Q: What does r2SCAN give for AgGa3As2Se2 [#115]?
A: The vibrational entropy at 50 K is 44.8 J/(mol K), the vibrational entropy at 100 K is 112.8 J/(mol K), the vibrational entropy at 200 K is 220.8 J/(mol K), the vibrational entropy at 298 K is 293.6 J/(mol K), the vibrational entropy at 600 K is 428.8 J/(mol K) and the vibrational entropy at 1000 K is 529.6 J/(mol K).

Q: What does r2SCAN give for FeNi5 [#65]?
A: The vibrational entropy at 50 K is 6.0 J/(mol K), the vibrational entropy at 100 K is 36.6 J/(mol K), the vibrational entropy at 200 K is 106.2 J/(mol K), the vibrational entropy at 298 K is 158.4 J/(mol K), the vibrational entropy at 600 K is 258.0 J/(mol K) and the vibrational entropy at 1000 K is 333.6 J/(mol K).

Task: estimate the r2SCAN+U result for Ba2LaMoO6 [#14].
Answer: vibrational entropy at 50 K 32 J/(mol K), vibrational entropy at 100 K 94 J/(mol K), vibrational entropy at 200 K 200 J/(mol K), vibrational entropy at 298 K 280 J/(mol K), vibrational entropy at 600 K 439 J/(mol K) and vibrational entropy at 1000 K 563 J/(mol K)

Task: estimate the r2SCAN result for YAuGe [#186].
Answer: vibrational entropy at 50 K 20.1 J/(mol K), vibrational entropy at 100 K 51.3 J/(mol K), vibrational entropy at 200 K 95.7 J/(mol K), vibrational entropy at 298 K 123.9 J/(mol K), vibrational entropy at 600 K 175.2 J/(mol K) and vibrational entropy at 1000 K 213.3 J/(mol K)

Q: What does r2SCAN+rVV10 give for C18H16MnN5O4 [#2]?
A: The vibrational entropy at 50 K is 48 J/(mol K), the vibrational entropy at 100 K is 128 J/(mol K), the vibrational entropy at 200 K is 282 J/(mol K), the vibrational entropy at 298 K is 422 J/(mol K), the vibrational entropy at 600 K is 801 J/(mol K) and the vibrational entropy at 1000 K is 1197 J/(mol K).

Q: What does r2SCAN+U+rVV10 give for Tl2Mn(SO4)2·6H2O [#14]?
A: The vibrational entropy at 50 K is 93 J/(mol K), the vibrational entropy at 100 K is 211 J/(mol K), the vibrational entropy at 200 K is 400 J/(mol K), the vibrational entropy at 298 K is 552 J/(mol K), the vibrational entropy at 600 K is 896 J/(mol K) and the vibrational entropy at 1000 K is 1203 J/(mol K).

Q: What does r2SCAN give for kappa-phase Zr9Mo4Co?
A: The vibrational entropy at 50 K is 43 J/(mol K), the vibrational entropy at 100 K is 162 J/(mol K), the vibrational entropy at 200 K is 358 J/(mol K), the vibrational entropy at 298 K is 487 J/(mol K), the vibrational entropy at 600 K is 725 J/(mol K) and the vibrational entropy at 1000 K is 903 J/(mol K).

Task: estimate the r2SCAN+rVV10 result for CsHg2Br5 [#11].
Answer: vibrational entropy at 50 K 128.8 J/(mol K), vibrational entropy at 100 K 236.8 J/(mol K), vibrational entropy at 200 K 363.2 J/(mol K), vibrational entropy at 298 K 440.8 J/(mol K), vibrational entropy at 600 K 579.2 J/(mol K) and vibrational entropy at 1000 K 680.8 J/(mol K)

Q: What does r2SCAN give for Gd2MoO6 [#142]?
A: The vibrational entropy at 50 K is 18.0 J/(mol K), the vibrational entropy at 100 K is 57.6 J/(mol K), the vibrational entropy at 200 K is 135.9 J/(mol K), the vibrational entropy at 298 K is 198.9 J/(mol K), the vibrational entropy at 600 K is 333.9 J/(mol K) and the vibrational entropy at 1000 K is 442.8 J/(mol K).

Q: What does r2SCAN give for AsPO5 [#19]?
A: The vibrational entropy at 50 K is 2.8 J/(mol K), the vibrational entropy at 100 K is 15.4 J/(mol K), the vibrational entropy at 200 K is 51.8 J/(mol K), the vibrational entropy at 298 K is 88.2 J/(mol K), the vibrational entropy at 600 K is 179.2 J/(mol K) and the vibrational entropy at 1000 K is 259.7 J/(mol K).

Q: What does r2SCAN+U give for MgFeIrO6 [#163]?
A: The vibrational entropy at 50 K is 7.2 J/(mol K), the vibrational entropy at 100 K is 30.6 J/(mol K), the vibrational entropy at 200 K is 93.6 J/(mol K), the vibrational entropy at 298 K is 153.0 J/(mol K), the vibrational entropy at 600 K is 285.3 J/(mol K) and the vibrational entropy at 1000 K is 394.2 J/(mol K).

Q: What does r2SCAN give for Y5Ge3 [P63/mcm]?
A: The vibrational entropy at 50 K is 32.0 J/(mol K), the vibrational entropy at 100 K is 108.8 J/(mol K), the vibrational entropy at 200 K is 224.8 J/(mol K), the vibrational entropy at 298 K is 300.0 J/(mol K), the vibrational entropy at 600 K is 436.8 J/(mol K) and the vibrational entropy at 1000 K is 537.6 J/(mol K).

Task: estimate the r2SCAN+rVV10 result for In2HfSe3 [#11].
Answer: vibrational entropy at 50 K 61.2 J/(mol K), vibrational entropy at 100 K 130.8 J/(mol K), vibrational entropy at 200 K 222.6 J/(mol K), vibrational entropy at 298 K 280.2 J/(mol K), vibrational entropy at 600 K 382.8 J/(mol K) and vibrational entropy at 1000 K 459.0 J/(mol K)

Task: estimate the r2SCAN result for ABW-type CsAlSiO4.
Answer: vibrational entropy at 50 K 22.4 J/(mol K), vibrational entropy at 100 K 53.2 J/(mol K), vibrational entropy at 200 K 106.4 J/(mol K), vibrational entropy at 298 K 149.8 J/(mol K), vibrational entropy at 600 K 245.7 J/(mol K) and vibrational entropy at 1000 K 327.6 J/(mol K)

Q: What does r2SCAN give for Ca4O3F2 [C2/m]?
A: The vibrational entropy at 50 K is 6.3 J/(mol K), the vibrational entropy at 100 K is 36.0 J/(mol K), the vibrational entropy at 200 K is 119.7 J/(mol K), the vibrational entropy at 298 K is 189.9 J/(mol K), the vibrational entropy at 600 K is 333.0 J/(mol K) and the vibrational entropy at 1000 K is 444.6 J/(mol K).

Task: estimate the r2SCAN result for Gd(SO4)(OH) [#14].
Answer: vibrational entropy at 50 K 11.2 J/(mol K), vibrational entropy at 100 K 38.4 J/(mol K), vibrational entropy at 200 K 91.2 J/(mol K), vibrational entropy at 298 K 136.0 J/(mol K), vibrational entropy at 600 K 237.6 J/(mol K) and vibrational entropy at 1000 K 326.4 J/(mol K)

Task: estimate the r2SCAN result for Y3NS3 [#62].
Answer: vibrational entropy at 50 K 14.0 J/(mol K), vibrational entropy at 100 K 54.6 J/(mol K), vibrational entropy at 200 K 133.0 J/(mol K), vibrational entropy at 298 K 191.1 J/(mol K), vibrational entropy at 600 K 305.2 J/(mol K) and vibrational entropy at 1000 K 392.7 J/(mol K)

Task: estimate the r2SCAN result for Ca2Pt2Ge [#15].
Answer: vibrational entropy at 50 K 24.5 J/(mol K), vibrational entropy at 100 K 72.5 J/(mol K), vibrational entropy at 200 K 145.0 J/(mol K), vibrational entropy at 298 K 191.5 J/(mol K), vibrational entropy at 600 K 277.0 J/(mol K) and vibrational entropy at 1000 K 340.0 J/(mol K)

Task: estimate the r2SCAN result for Na4MgGe2Se6 [#5].
Answer: vibrational entropy at 50 K 64 J/(mol K), vibrational entropy at 100 K 185 J/(mol K), vibrational entropy at 200 K 368 J/(mol K), vibrational entropy at 298 K 488 J/(mol K), vibrational entropy at 600 K 708 J/(mol K) and vibrational entropy at 1000 K 872 J/(mol K)

Q: What does r2SCAN+U give for Fe2(SeO3)3 [#176]?
A: The vibrational entropy at 50 K is 27 J/(mol K), the vibrational entropy at 100 K is 83 J/(mol K), the vibrational entropy at 200 K is 197 J/(mol K), the vibrational entropy at 298 K is 293 J/(mol K), the vibrational entropy at 600 K is 500 J/(mol K) and the vibrational entropy at 1000 K is 669 J/(mol K).
Experiment gives Fe2(SeO3)3 (phase not stated) a standard entropy of 272.4 J/(mol K) (298 K).

Task: estimate the r2SCAN result for Ruddlesden–Popper Sr4Ti3O10.
Answer: vibrational entropy at 50 K 24 J/(mol K), vibrational entropy at 100 K 100 J/(mol K), vibrational entropy at 200 K 255 J/(mol K), vibrational entropy at 298 K 381 J/(mol K), vibrational entropy at 600 K 643 J/(mol K) and vibrational entropy at 1000 K 852 J/(mol K)

Task: estimate the r2SCAN result for CuMnSnS4 [Imma].
Answer: vibrational entropy at 50 K 18.9 J/(mol K), vibrational entropy at 100 K 63.7 J/(mol K), vibrational entropy at 200 K 147.7 J/(mol K), vibrational entropy at 298 K 209.3 J/(mol K), vibrational entropy at 600 K 325.5 J/(mol K) and vibrational entropy at 1000 K 413.0 J/(mol K)

Q: What does r2SCAN give for Y3Sc2Al3O12 [Ia-3d]?
A: The vibrational entropy at 50 K is 10 J/(mol K), the vibrational entropy at 100 K is 58 J/(mol K), the vibrational entropy at 200 K is 190 J/(mol K), the vibrational entropy at 298 K is 318 J/(mol K), the vibrational entropy at 600 K is 608 J/(mol K) and the vibrational entropy at 1000 K is 848 J/(mol K).

Q: What does r2SCAN+rVV10 give for Pb(OH)Cl [#12]?
A: The vibrational entropy at 50 K is 21.6 J/(mol K), the vibrational entropy at 100 K is 49.2 J/(mol K), the vibrational entropy at 200 K is 90.4 J/(mol K), the vibrational entropy at 298 K is 120.0 J/(mol K), the vibrational entropy at 600 K is 178.0 J/(mol K) and the vibrational entropy at 1000 K is 223.6 J/(mol K).

Task: estimate the r2SCAN result for UCoGa5 [#123].
Answer: vibrational entropy at 50 K 23.8 J/(mol K), vibrational entropy at 100 K 83.3 J/(mol K), vibrational entropy at 200 K 179.9 J/(mol K), vibrational entropy at 298 K 244.3 J/(mol K), vibrational entropy at 600 K 363.3 J/(mol K) and vibrational entropy at 1000 K 451.5 J/(mol K)

Q: What does r2SCAN give for SrLaMgTaO6 [#7]?
A: The vibrational entropy at 50 K is 16 J/(mol K), the vibrational entropy at 100 K is 58 J/(mol K), the vibrational entropy at 200 K is 144 J/(mol K), the vibrational entropy at 298 K is 217 J/(mol K), the vibrational entropy at 600 K is 370 J/(mol K) and the vibrational entropy at 1000 K is 492 J/(mol K).

Task: estimate the r2SCAN result for Fe2Al9 [#14].
Answer: vibrational entropy at 50 K 13 J/(mol K), vibrational entropy at 100 K 63 J/(mol K), vibrational entropy at 200 K 177 J/(mol K), vibrational entropy at 298 K 267 J/(mol K), vibrational entropy at 600 K 447 J/(mol K) and vibrational entropy at 1000 K 584 J/(mol K)

Task: estimate the r2SCAN result for Eu3GaO6 [#36].
Answer: vibrational entropy at 50 K 17 J/(mol K), vibrational entropy at 100 K 61 J/(mol K), vibrational entropy at 200 K 152 J/(mol K), vibrational entropy at 298 K 227 J/(mol K), vibrational entropy at 600 K 383 J/(mol K) and vibrational entropy at 1000 K 506 J/(mol K)

Q: What does r2SCAN+U give for DyNi(SO4)(OH)3 [#62]?
A: The vibrational entropy at 50 K is 16 J/(mol K), the vibrational entropy at 100 K is 52 J/(mol K), the vibrational entropy at 200 K is 127 J/(mol K), the vibrational entropy at 298 K is 195 J/(mol K), the vibrational entropy at 600 K is 355 J/(mol K) and the vibrational entropy at 1000 K is 494 J/(mol K).

Q: What does r2SCAN give for L12 Pd3Sn [Pm-3m]?
A: The vibrational entropy at 50 K is 20.0 J/(mol K), the vibrational entropy at 100 K is 61.2 J/(mol K), the vibrational entropy at 200 K is 120.4 J/(mol K), the vibrational entropy at 298 K is 158.4 J/(mol K), the vibrational entropy at 600 K is 226.8 J/(mol K) and the vibrational entropy at 1000 K is 277.6 J/(mol K).

Q: What does r2SCAN+U give for Ni3O4 [#65]?
A: The vibrational entropy at 50 K is 3.5 J/(mol K), the vibrational entropy at 100 K is 18.2 J/(mol K), the vibrational entropy at 200 K is 63.0 J/(mol K), the vibrational entropy at 298 K is 107.8 J/(mol K), the vibrational entropy at 600 K is 210.0 J/(mol K) and the vibrational entropy at 1000 K is 294.7 J/(mol K).

Q: What does r2SCAN give for BaZnSi3O8 [P-1]?
A: The vibrational entropy at 50 K is 25 J/(mol K), the vibrational entropy at 100 K is 73 J/(mol K), the vibrational entropy at 200 K is 165 J/(mol K), the vibrational entropy at 298 K is 242 J/(mol K), the vibrational entropy at 600 K is 419 J/(mol K) and the vibrational entropy at 1000 K is 569 J/(mol K).